Simulation summary

Experimentally, HgF (I4/mmm) has a density of 8.73 g/cm³ (given as specific gravity). Calculations on mercurous fluoride [I4/mmm] with r²SCAN+rVV10 yield a shear modulus G of 17.3 GPa, a Young's modulus (Y) of 47.2 GPa, a transverse contraction ratio of 0.36, a volumetric mass density of 10.3 g/cc, an inverse volume compressibility of 43.5 GPa and a universal anisotropy index (5G_V/GR + KV/KR − 6) of 3.2.
With GGA-PBEsol, we obtain for a neutral O vacancy in Ti8C5O3 [R-3m] (32-atom cell) a density of electronic states g(E) within roughly 0.4 eV on either side of the Fermi level of 0.342 states/eV per atom.
Calculations on Ba2F6La [Immm] (T = 300 K) with r²SCAN yield a percentage ratio of third-order to harmonic forces under classical thermal sampling of 24, a Γ_4ph as a percentage of Γ_total for heat-carrying phonons of 8 and a percentage of lattice thermal conductivity from wave-like tunnelling of 9.
Calculations on Co3Pt [Pm-3m] (double counting: fixed, bands: pbesol, kelvin: 600) with PBEsol+DMFT at 600 K with a fixed double counting, paramagnetic yield a DMFT gap in the paramagnetic phase of 0.0 eV, a ratio of the DMFT effective mass to the band mass of 2.53, a γ per formula unit (DMFT) of 71.0 mJ/(mol K²), a largest persistent on-site moment along one axis in the paramagnetic DMFT solution of 1.02 Bohr magnetons and a largest DMFT instantaneous on-site magnetic moment (z component) of 1.71 Bohr magnetons.
Calculations on a (1 0 3)-oriented surface of CuPSiZr [P4/nmm] with r²SCAN yield a WF of 4.21 eV.
Calculations on LaNiP2 [I-4m2] with r²SCAN yield a La 5d PDOS at EF (states/eV/La atom) of 0.33, a La 4f PDOS at EF (states/eV/La atom) of 0.084, a Ni 3d PDOS at EF (states/eV/Ni atom) of 0.48 and a P 3p PDOS at EF (states/eV/P atom) of 0.32.
Calculations on a zirconium-for-indium substitution (Zr(In)) in w-indium nitride (assuming phase equilibrium with the bulk decomposition products) with r²SCAN with HSE06 band edges (remark: further charges may be stable; Its formation energy is below zero at every Fermi level, so either the crystal takes up this defect in bulk, or a competing phase that would limit it isn't listed) yield a formation energy (EF = Eg/2) of -0.93 eV.
With r²SCAN, we obtain for IrTaTiW [F-43m] a compression modulus of 255 GPa.
Calculations on Fr3Am2Cl8 [P-1] with r²SCAN+rVV10 yield a dNN(Am–Cl) of 2.76 Å and a dNN(Fr–Cl) of 3.37 Å.
With r²SCAN+rVV10, we obtain for Cl6CsOsTl [C2] a formation energy per atom of -1.15 eV atom⁻¹.
Calculations on Ge5Si3Y4 [C2] with r²SCAN yield an atomic volume of 20.8 Å^3/atom.
Calculations on Tl3PaS4 [Cmmm] with r²SCAN+rVV10 yield a formation energy per atom of -1.04 eV atom⁻¹.
With r²SCAN+SOC, we obtain for p-type transport in Cd2K2O3 [P2_1/c] (remark: The undoped crystal's own electrons and holes change the coefficient by 10 μV/K or more up to 10¹⁸ per cm³ at 900 K, and the second set's often at heavier doping and lower temperature too. Those values hang on the gap, and on giving electrons and holes the same relaxation time. r2SCAN usually makes a gap too narrow. HSE06 gives these bands a gap of 1.93 eV) a Seebeck coefficient at 600 K and a carrier concentration of 1e+18 cm⁻³ of 727 μV K⁻¹, a Seebeck coefficient at 600 K and a carrier concentration of 1e+19 cm⁻³ of 530 μV K⁻¹, a Seebeck coefficient at 600 K and a carrier concentration of 1e+20 cm⁻³ of 336 μV K⁻¹ and a Seebeck coefficient at 600 K and a carrier concentration of 1e+21 cm⁻³ of 162 μV K⁻¹.
Calculations on Co3Ni [R-3m] with r²SCAN yield an atomic volume of 10.7 Å^3/atom.
Calculations on BaCuO3Sr [Imm2] with r²SCAN shifted to the HSE06 gap yield a theoretical onset–gap separation (E_onset − E_gap) of 0.36 eV, a direct optical absorption onset E_onset at 10 μm⁻¹ of 3.23 eV, an α at 589 nm (direct transitions only) of 0.00 per μm and an ideal solar conversion efficiency of a 0.5 micron thick PV cell without phonon-assisted absorption of 2.3 %.
Calculations on Bi2Cs3Rb3 [P3m1] ((0001) in-plane biaxial strain of -1.6%) with PET-OMAD-S (machine-learned potential) yield an atomic volume of 51.2 Å^3/atom.
Calculations on the (100) surface of K2MoOCl5 [Pnma] (ending in half a plane of Cl over Cl, from the bulk band edges) with r²SCAN+rVV10 yield a VBM depth below vacuum of 6.64 eV.
With r²SCAN+rVV10, we obtain for Ti5MoAl2C4 [P-3m1] an atomic volume of 12.6 Å^3/atom.
With GGA-PBEsol, we obtain for titanium arsenide [P6_3/mmc] (at a pressure of 7.5 GPa) a ρph(300 K) in the ab plane of 25.71 μΩ cm, a phonon contribution to the c-axis resistivity at 300 K of 29.30 μΩ cm, an e-ph coupling constant of 0.155 and an electron mean free path (EMFP) at 300 K of 9.595 nm.
With r²SCAN, we obtain for Si7Sn [R3] (remark: doubtful: differences from other cells or methods may come from unequal k-meshes, smearings or other settings) a mean linear expansion coefficient α at 300 K of 3.648 10⁻⁶/K and a mean Gruneisen parameter ⟨γ⟩ (300 K) of 0.502.
With r²SCAN, we obtain for AlGa2Ti3 [Cmmm] a g(EF) of 0.65 per eV per atom.
With r²SCAN+SOC, we obtain for negative charge carriers (e⁻) in monazite-type lanthanum arsenate [P2_1/c] a Seebeck coefficient at 300 K and a carrier concentration of 1e+18 cm⁻³ of -416 μV K⁻¹, a Seebeck coefficient at 300 K and a carrier concentration of 1e+19 cm⁻³ of -223 μV K⁻¹, a Seebeck coefficient at 300 K and a carrier concentration of 1e+20 cm⁻³ of -66 μV K⁻¹ and a Seebeck coefficient at 300 K and a carrier concentration of 1e+21 cm⁻³ of 0 μV K⁻¹.
With r²SCAN, we obtain for Lu2O2(O2) [P21/c] a formation energy per atom of -3.18 eV atom⁻¹.
With r²SCAN+U and HSE06, we obtain for FeMn2O6W [P1] a high-frequency dielectric constant of 5.09, a lattice contribution to the permittivity ε_latt of 17.9, an index of refraction of 2.26, a double refraction of 0.072, a below-bandgap Fresnel reflectance of 0.149 and an electronic polarizability αe of 15.6 Å³ per formula unit.